When M'-GdTaO4 is calculated with r2SCAN+rVV10, the cell volume is 149.9 Å³ and the number of atoms in the cell is 12. We ran DFT-LDA on monoclinic RuIr3O8 [#12] and found that its cell volume (24 atoms) is 248.1 Å³. When orthorhombic Y3Rh2Ge [#62] is calculated with r²SCAN, the cell volume (24 atoms) is 527.5 Å³. When Ir2InAl [P4/mmm] is calculated with MACE-MPA-0 (machine-learned potential), the cell volume is 61.53 Å³ and the number of atoms in the cell is 4.